Simulation summary

TaMo3BeB3 (Amm2) | r²SCAN | interband ε2 (3 eV) 15 | interband ε2 (5 eV) 16
orthorhombic ScHfC (Pmmn, orthorhombic) | r²SCAN | interband ε2 (3 eV) 7.5 | interband ε2 (5 eV) 8.6
hexagonal Sc₂RhAl₃ (P6₃/mmc, hexagonal) | r²SCAN | interband ε2 (0.5 eV) 74 | interband ε2 (0.75 eV) 51 | interband ε2 (1 eV) 42 | interband ε2 (1.25 eV) 29 | interband ε2 (1.5 eV) 28 | interband ε2 (2 eV) 22
monoclinic Ba₃Ga₂Sb₄ (C2/m, monoclinic) | r2SCAN+rVV10 | interband ε2 (3 eV) 14 | interband ε2 (5 eV) 7.7
tetragonal Pd₁₅Cu₄In (P4/mmm, tetragonal) | r²SCAN | interband ε2 (0.5 eV) 101 | interband ε2 (0.75 eV) 44 | interband ε2 (1 eV) 33 | interband ε2 (1.25 eV) 27 | interband ε2 (1.5 eV) 23 | interband ε2 (2 eV) 18
orthorhombic CaAgGa₂ (Cmcm, orthorhombic) | r²SCAN | interband ε2 (0.5 eV) 35 | interband ε2 (0.75 eV) 42 | interband ε2 (1 eV) 42 | interband ε2 (1.25 eV) 28 | interband ε2 (1.5 eV) 28 | interband ε2 (2 eV) 19
rhombohedral MgNiAs (R3̄m, rhombohedral) | r²SCAN | interband ε2 (0.5 eV) 14 | interband ε2 (0.75 eV) 20 | interband ε2 (1 eV) 9.8 | interband ε2 (1.25 eV) 10 | interband ε2 (1.5 eV) 8.6 | interband ε2 (2 eV) 10
hexagonal Mg₂Co₃Si (P6₃/mmc, hexagonal) | r²SCAN | interband ε2 (3 eV) 12 | interband ε2 (5 eV) 8.5
orthorhombic Sc₃ZrSn₂ (Cmmm, orthorhombic) | r²SCAN | interband ε2 (3 eV) 13 | interband ε2 (5 eV) 9.4
L12 Pt₃Pb | r²SCAN | interband ε2 (3 eV) 23 | interband ε2 (5 eV) 8.5
orthorhombic Y₃Mg₂Rh₃Zn (Amm2, orthorhombic) | r²SCAN | interband ε2 (0.5 eV) 51 | interband ε2 (0.75 eV) 46 | interband ε2 (1 eV) 43 | interband ε2 (1.25 eV) 41 | interband ε2 (1.5 eV) 26 | interband ε2 (2 eV) 18
monoclinic Ti₄V₂Al₃C₃ (C2/c, monoclinic) | r²SCAN | interband ε2 (3 eV) 15 | interband ε2 (5 eV) 13